First-principles data

Crystal; Symmetry; Case; Functional; Remark; Result
SnCdAg₂Se₂S₂; Fmm2, orthorhombic; electron transport; HSE06 + SOC; -; "Seebeck coefficient at 300 K and a carrier concentration of 1e+18 cm⁻³ -237 μV/K; Seebeck coefficient at 300 K and a carrier concentration of 1e+19 cm⁻³ -85 μV/K; Seebeck coefficient at 300 K and a carrier concentration of 1e+20 cm⁻³ -24 μV/K"
2H-WS₂; -; electron transport; r2SCAN + SOC; The undoped crystal's own electrons and holes change the coefficient by 10 μV/K or more up to 10¹⁸ per cm³ at 900 K, and the second set's often at heavier doping and lower temperature too. Those values hang on the gap, and on giving electrons and holes the same relaxation time. r2SCAN usually makes a gap too narrow. HSE06 gives these bands a gap of 1.51 eV; "Seebeck coefficient at 300 K and a carrier concentration of 1e+18 cm⁻³ -577 μV/K; Seebeck coefficient at 300 K and a carrier concentration of 1e+19 cm⁻³ -380 μV/K; Seebeck coefficient at 300 K and a carrier concentration of 1e+20 cm⁻³ -194 μV/K; Seebeck coefficient at 300 K and a carrier concentration of 1e+21 cm⁻³ -75 μV/K"
perovskite TiCaO₃; Pnma, orthorhombic; electron transport; HSE06 + SOC; -; "Seebeck coefficient at 300 K and a carrier concentration of 1e+18 cm⁻³ -586 μV/K; Seebeck coefficient at 300 K and a carrier concentration of 1e+19 cm⁻³ -392 μV/K; Seebeck coefficient at 300 K and a carrier concentration of 1e+20 cm⁻³ -222 μV/K; Seebeck coefficient at 300 K and a carrier concentration of 1e+21 cm⁻³ -95 μV/K"
ordered Hf₀.₅Ti₀.₅O₂; P2/c, monoclinic; electron transport; r2SCAN + SOC; -; "Seebeck coefficient at 300 K and a carrier concentration of 1e+18 cm⁻³ -710 μV/K; Seebeck coefficient at 300 K and a carrier concentration of 1e+19 cm⁻³ -512 μV/K; Seebeck coefficient at 300 K and a carrier concentration of 1e+20 cm⁻³ -316 μV/K; Seebeck coefficient at 300 K and a carrier concentration of 1e+21 cm⁻³ -143 μV/K"
Ca2Sc2Si2O; I4/mmm; electrons; r2SCAN + SOC; The undoped crystal's own electrons and holes change the coefficient by 10 μV/K or more up to 10²⁰ per cm³ at 300 K, up to 10²¹ at 600 K and up to 10²¹ at 900 K, and the second set's often at heavier doping and lower temperature too. Those values hang on the overlap, and on giving electrons and holes the same relaxation time. r2SCAN can close a real gap; "Seebeck coefficient at 300 K and a carrier concentration of 1e+18 cm⁻³ -20 μV/K; Seebeck coefficient at 300 K and a carrier concentration of 1e+19 cm⁻³ -21 μV/K; Seebeck coefficient at 300 K and a carrier concentration of 1e+20 cm⁻³ -24 μV/K; Seebeck coefficient at 300 K and a carrier concentration of 1e+21 cm⁻³ -13 μV/K"
olivine-type ScLiSiO₄; -; electron transport; HSE06 + SOC; -; "Seebeck coefficient at 300 K and a carrier concentration of 1e+18 cm⁻³ -571 μV/K; Seebeck coefficient at 300 K and a carrier concentration of 1e+19 cm⁻³ -375 μV/K; Seebeck coefficient at 300 K and a carrier concentration of 1e+20 cm⁻³ -196 μV/K; Seebeck coefficient at 300 K and a carrier concentration of 1e+21 cm⁻³ -99 μV/K"
NaBeSb (sodium beryllium antimonide); P6₃/mmc, hexagonal; electron transport; HSE06 + SOC; -; "Seebeck coefficient at 300 K and a carrier concentration of 1e+18 cm⁻³ -576 μV/K; Seebeck coefficient at 300 K and a carrier concentration of 1e+19 cm⁻³ -379 μV/K; Seebeck coefficient at 300 K and a carrier concentration of 1e+20 cm⁻³ -189 μV/K; Seebeck coefficient at 300 K and a carrier concentration of 1e+21 cm⁻³ -68 μV/K"
Cs₂Hg₃Sn₂S₈ (cesium mercury tin sulfide); P-1, triclinic; hole carriers; HSE06 + SOC; -; "Seebeck coefficient at 300 K and a carrier concentration of 1e+18 cm⁻³ 577 μV/K; Seebeck coefficient at 300 K and a carrier concentration of 1e+19 cm⁻³ 380 μV/K; Seebeck coefficient at 300 K and a carrier concentration of 1e+20 cm⁻³ 194 μV/K; Seebeck coefficient at 300 K and a carrier concentration of 1e+21 cm⁻³ 63 μV/K"
Sn₂O₃ (tin oxide); R-3, rhombohedral; electron transport; HSE06 + SOC; -; "Seebeck coefficient at 300 K and a carrier concentration of 1e+18 cm⁻³ -692 μV/K; Seebeck coefficient at 300 K and a carrier concentration of 1e+19 cm⁻³ -494 μV/K; Seebeck coefficient at 300 K and a carrier concentration of 1e+20 cm⁻³ -298 μV/K; Seebeck coefficient at 300 K and a carrier concentration of 1e+21 cm⁻³ -114 μV/K"
β-ZnPrPO; R-3m, rhombohedral; electron transport; r2SCAN + SOC; -; "Seebeck coefficient at 300 K and a carrier concentration of 1e+18 cm⁻³ -614 μV/K; Seebeck coefficient at 300 K and a carrier concentration of 1e+19 cm⁻³ -416 μV/K; Seebeck coefficient at 300 K and a carrier concentration of 1e+20 cm⁻³ -223 μV/K; Seebeck coefficient at 300 K and a carrier concentration of 1e+21 cm⁻³ -63 μV/K"
NaAlSe₂ (sodium aluminum selenide); I4/mcm, tetragonal; electron transport; r2SCAN + SOC; -; "Seebeck coefficient at 300 K and a carrier concentration of 1e+18 cm⁻³ -298 μV/K; Seebeck coefficient at 300 K and a carrier concentration of 1e+19 cm⁻³ -124 μV/K; Seebeck coefficient at 300 K and a carrier concentration of 1e+20 cm⁻³ -32 μV/K"
La₂Te₄O₁₁; C2/c, monoclinic; electron transport; HSE06 + SOC; -; "Seebeck coefficient at 300 K and a carrier concentration of 1e+18 cm⁻³ -644 μV/K; Seebeck coefficient at 300 K and a carrier concentration of 1e+19 cm⁻³ -446 μV/K; Seebeck coefficient at 300 K and a carrier concentration of 1e+20 cm⁻³ -248 μV/K; Seebeck coefficient at 300 K and a carrier concentration of 1e+21 cm⁻³ -59 μV/K"
Ca2Ti7O16; R-3; electrons; HSE06 + SOC; The electrons are so heavy that they may hop rather than move in bands, which the calculation assumes; "Seebeck coefficient at 300 K and a carrier concentration of 1e+18 cm⁻³ -804 μV/K; Seebeck coefficient at 300 K and a carrier concentration of 1e+19 cm⁻³ -606 μV/K; Seebeck coefficient at 300 K and a carrier concentration of 1e+20 cm⁻³ -407 μV/K; Seebeck coefficient at 300 K and a carrier concentration of 1e+21 cm⁻³ -212 μV/K"
Ag₄P₂S₇; C2/c, monoclinic; electron transport; HSE06 + SOC; -; "Seebeck coefficient at 300 K and a carrier concentration of 1e+18 cm⁻³ -498 μV/K; Seebeck coefficient at 300 K and a carrier concentration of 1e+19 cm⁻³ -306 μV/K; Seebeck coefficient at 300 K and a carrier concentration of 1e+20 cm⁻³ -136 μV/K"
K₂UO₄ (potassium uranium oxide); I4/mmm, tetragonal; hole carriers; r2SCAN + SOC; -; "Seebeck coefficient at 300 K and a carrier concentration of 1e+18 cm⁻³ 644 μV/K; Seebeck coefficient at 300 K and a carrier concentration of 1e+19 cm⁻³ 446 μV/K; Seebeck coefficient at 300 K and a carrier concentration of 1e+20 cm⁻³ 251 μV/K; Seebeck coefficient at 300 K and a carrier concentration of 1e+21 cm⁻³ 83 μV/K"
GaSrBaGeN; P2₁/m, monoclinic; electron transport; HSE06 + SOC; -; "Seebeck coefficient at 300 K and a carrier concentration of 1e+18 cm⁻³ -482 μV/K; Seebeck coefficient at 300 K and a carrier concentration of 1e+19 cm⁻³ -288 μV/K; Seebeck coefficient at 300 K and a carrier concentration of 1e+20 cm⁻³ -116 μV/K; Seebeck coefficient at 300 K and a carrier concentration of 1e+21 cm⁻³ -27 μV/K"
SrGa₂Se₄ (strontium gallium selenide); Cccm, orthorhombic; hole carriers; HSE06 + SOC; -; "Seebeck coefficient at 300 K and a carrier concentration of 1e+18 cm⁻³ 600 μV/K; Seebeck coefficient at 300 K and a carrier concentration of 1e+19 cm⁻³ 403 μV/K; Seebeck coefficient at 300 K and a carrier concentration of 1e+20 cm⁻³ 212 μV/K; Seebeck coefficient at 300 K and a carrier concentration of 1e+21 cm⁻³ 60 μV/K"
Cd₂P₂O₇; P-1, triclinic; hole carriers; HSE06 + SOC; -; "Seebeck coefficient at 300 K and a carrier concentration of 1e+18 cm⁻³ 657 μV/K; Seebeck coefficient at 300 K and a carrier concentration of 1e+19 cm⁻³ 459 μV/K; Seebeck coefficient at 300 K and a carrier concentration of 1e+20 cm⁻³ 264 μV/K; Seebeck coefficient at 300 K and a carrier concentration of 1e+21 cm⁻³ 102 μV/K"
AgGe₂BO₆; C2/c, monoclinic; hole carriers; r2SCAN + SOC; The holes are so heavy that they may hop rather than move in bands, which the calculation assumes; "Seebeck coefficient at 300 K and a carrier concentration of 1e+18 cm⁻³ 812 μV/K; Seebeck coefficient at 300 K and a carrier concentration of 1e+19 cm⁻³ 614 μV/K; Seebeck coefficient at 300 K and a carrier concentration of 1e+20 cm⁻³ 415 μV/K; Seebeck coefficient at 300 K and a carrier concentration of 1e+21 cm⁻³ 214 μV/K"
Mg₄B₆O₁₃; I-43m, cubic; hole carriers; r2SCAN + SOC; The holes are so heavy that they may hop rather than move in bands, which the calculation assumes; "Seebeck coefficient at 300 K and a carrier concentration of 1e+18 cm⁻³ 825 μV/K; Seebeck coefficient at 300 K and a carrier concentration of 1e+19 cm⁻³ 627 μV/K; Seebeck coefficient at 300 K and a carrier concentration of 1e+20 cm⁻³ 428 μV/K; Seebeck coefficient at 300 K and a carrier concentration of 1e+21 cm⁻³ 230 μV/K"
SrY₂O₄ (strontium yttrium oxide); Fd-3m, cubic; electron transport; HSE06 + SOC; -; "Seebeck coefficient at 300 K and a carrier concentration of 1e+18 cm⁻³ -393 μV/K; Seebeck coefficient at 300 K and a carrier concentration of 1e+19 cm⁻³ -203 μV/K; Seebeck coefficient at 300 K and a carrier concentration of 1e+20 cm⁻³ -63 μV/K"
InTaP₂O₈; C2/m, monoclinic; hole carriers; r2SCAN + SOC; -; "Seebeck coefficient at 300 K and a carrier concentration of 1e+18 cm⁻³ 732 μV/K; Seebeck coefficient at 300 K and a carrier concentration of 1e+19 cm⁻³ 534 μV/K; Seebeck coefficient at 300 K and a carrier concentration of 1e+20 cm⁻³ 337 μV/K; Seebeck coefficient at 300 K and a carrier concentration of 1e+21 cm⁻³ 150 μV/K"
Ag₂HfP₂O₈; P-3, trigonal; hole carriers; r2SCAN + SOC; The holes are so heavy that they may hop rather than move in bands, which the calculation assumes; "Seebeck coefficient at 300 K and a carrier concentration of 1e+18 cm⁻³ 801 μV/K; Seebeck coefficient at 300 K and a carrier concentration of 1e+19 cm⁻³ 602 μV/K; Seebeck coefficient at 300 K and a carrier concentration of 1e+20 cm⁻³ 404 μV/K; Seebeck coefficient at 300 K and a carrier concentration of 1e+21 cm⁻³ 204 μV/K"
ordered Cd₀.₅Zn₀.₅S; I-42d, tetragonal; electron transport; r2SCAN + SOC; -; "Seebeck coefficient at 300 K and a carrier concentration of 1e+18 cm⁻³ -273 μV/K; Seebeck coefficient at 300 K and a carrier concentration of 1e+19 cm⁻³ -107 μV/K; Seebeck coefficient at 300 K and a carrier concentration of 1e+20 cm⁻³ -28 μV/K"
MgTa₂N₄ (magnesium tantalum nitride); Cmcm, orthorhombic; hole carriers; r2SCAN + SOC; The undoped crystal's own electrons and holes change the coefficient by 10 μV/K or more up to 10¹⁸ per cm³ at 900 K, and the second set's often at heavier doping and lower temperature too. Those values hang on the gap, and on giving electrons and holes the same relaxation time. r2SCAN usually makes a gap too narrow. HSE06 gives these bands a gap of 1.29 eV; "Seebeck coefficient at 300 K and a carrier concentration of 1e+18 cm⁻³ 392 μV/K; Seebeck coefficient at 300 K and a carrier concentration of 1e+19 cm⁻³ 204 μV/K; Seebeck coefficient at 300 K and a carrier concentration of 1e+20 cm⁻³ 72 μV/K; Seebeck coefficient at 300 K and a carrier concentration of 1e+21 cm⁻³ 64 μV/K"
Sb₂TeS₂; R-3m, rhombohedral; hole carriers; HSE06 + SOC; -; "Seebeck coefficient at 300 K and a carrier concentration of 1e+18 cm⁻³ 598 μV/K; Seebeck coefficient at 300 K and a carrier concentration of 1e+19 cm⁻³ 401 μV/K; Seebeck coefficient at 300 K and a carrier concentration of 1e+20 cm⁻³ 218 μV/K; Seebeck coefficient at 300 K and a carrier concentration of 1e+21 cm⁻³ 86 μV/K"
Ba₃GeO₅; P-43m, cubic; hole carriers; HSE06 + SOC; -; "Seebeck coefficient at 300 K and a carrier concentration of 1e+18 cm⁻³ 771 μV/K; Seebeck coefficient at 300 K and a carrier concentration of 1e+19 cm⁻³ 573 μV/K; Seebeck coefficient at 300 K and a carrier concentration of 1e+20 cm⁻³ 374 μV/K; Seebeck coefficient at 300 K and a carrier concentration of 1e+21 cm⁻³ 178 μV/K"
Ca₅MgSe₆ (calcium magnesium selenide); C2/m, monoclinic; hole carriers; HSE06 + SOC; -; "Seebeck coefficient at 300 K and a carrier concentration of 1e+18 cm⁻³ 487 μV/K; Seebeck coefficient at 300 K and a carrier concentration of 1e+19 cm⁻³ 291 μV/K; Seebeck coefficient at 300 K and a carrier concentration of 1e+20 cm⁻³ 118 μV/K; Seebeck coefficient at 300 K and a carrier concentration of 1e+21 cm⁻³ 33 μV/K"
MgCaP₂Se₆; R3, rhombohedral; hole carriers; r2SCAN + SOC; -; "Seebeck coefficient at 300 K and a carrier concentration of 1e+18 cm⁻³ 655 μV/K; Seebeck coefficient at 300 K and a carrier concentration of 1e+19 cm⁻³ 457 μV/K; Seebeck coefficient at 300 K and a carrier concentration of 1e+20 cm⁻³ 261 μV/K; Seebeck coefficient at 300 K and a carrier concentration of 1e+21 cm⁻³ 81 μV/K"
K₂TiS₃ (potassium titanium sulfide); C2/c, monoclinic; electron transport; HSE06 + SOC; -; "Seebeck coefficient at 300 K and a carrier concentration of 1e+18 cm⁻³ -610 μV/K; Seebeck coefficient at 300 K and a carrier concentration of 1e+19 cm⁻³ -413 μV/K; Seebeck coefficient at 300 K and a carrier concentration of 1e+20 cm⁻³ -229 μV/K; Seebeck coefficient at 300 K and a carrier concentration of 1e+21 cm⁻³ -59 μV/K"
BiGeF7; P21; electrons; r2SCAN + SOC; -; "Seebeck coefficient at 300 K and a carrier concentration of 1e+18 cm⁻³ -518 μV/K; Seebeck coefficient at 300 K and a carrier concentration of 1e+19 cm⁻³ -323 μV/K; Seebeck coefficient at 300 K and a carrier concentration of 1e+20 cm⁻³ -148 μV/K; Seebeck coefficient at 300 K and a carrier concentration of 1e+21 cm⁻³ -63 μV/K"
ordered BaTe₀.₅Se₂.₅; Cm, monoclinic; hole carriers; r2SCAN + SOC; The undoped crystal's own electrons and holes change the coefficient by 10 μV/K or more up to 10¹⁸ per cm³ at 600 K and up to 10¹⁹ at 900 K, and the second set's often at heavier doping and lower temperature too. Those values, of which some even have their sign reversed, hang on the gap, and on giving electrons and holes the same relaxation time. r2SCAN usually makes a gap too narrow. HSE06 gives these bands a gap of 0.99 eV; "Seebeck coefficient at 300 K and a carrier concentration of 1e+18 cm⁻³ 532 μV/K; Seebeck coefficient at 300 K and a carrier concentration of 1e+19 cm⁻³ 338 μV/K; Seebeck coefficient at 300 K and a carrier concentration of 1e+20 cm⁻³ 164 μV/K; Seebeck coefficient at 300 K and a carrier concentration of 1e+21 cm⁻³ 43 μV/K"